Calculated properties

| compound | symmetry | system | theory | result |
|---|---|---|---|---|
| half-Heusler MgCuSb | F-43m | - | r2SCAN meta-GGA | N(E) within ~0.4 eV of E$_F$ 0.095 states/eV per atom |
| ZrNbSn2S8 | Pm | In substituting for Sn (site 2 of 2), 1 in 8 | r2SCAN meta-GGA | N(E) within ~0.4 eV of E$_F$ 0.194 states/eV per atom |
| Ti$_3$Sn | Pm$\bar{3}$m, no. 221 | Pb$_\text{Ti}$, sublattice concentration 1/24 | r2SCAN meta-GGA | N(E) within ~0.4 eV of E$_F$ 1.263 states/eV per atom |
| Mn$_3$Co$_2$Pt$_3$Ni$_4$ | P2/m, no. 10 | - | DFT (PBEsol) | N(E) within ~0.4 eV of E$_F$ 1.263 states/eV per atom; spin polarization near E$_F$ 7.56 %; maximum atom-resolved spin moment 3.227 Bohr magnetons |
| Y2IrPt3Al4 | P-4m2 | Sn substituting for Al (site 1 of 3), 1 in 16 | HSE12 | N(E) within ~0.4 eV of E$_F$ 0.403 states/eV per atom |
| Ti2Nb3Fe | R-3m | - | DFT (PBEsol) | N(E) within ~0.4 eV of E$_F$ 0.921 states/eV per atom; modulus of rigidity (Hill average) 55.72 GPa; VRH Young's modulus 150.5 GPa; elastic stiffness coefficient c$_{11}$ 233.6 GPa; elastic stiffness coefficient c$_{12}$ 117.4 GPa; elastic stiffness coefficient c$_{13}$ 143.1 GPa |
| Nb$_6$FeSn$_2$ | P31m, no. 157 | Ge$_\text{Sn}$, sublattice concentration 1/6 | r²SCAN+SOC | N(E) within ~0.4 eV of E$_F$ 0.674 states/eV per atom |
| NbPt$_4$Se$_8$Te$_2$ | P3m1, no. 156 | - | MS0 | N(E) within ~0.4 eV of E$_F$ 0.293 states/eV per atom |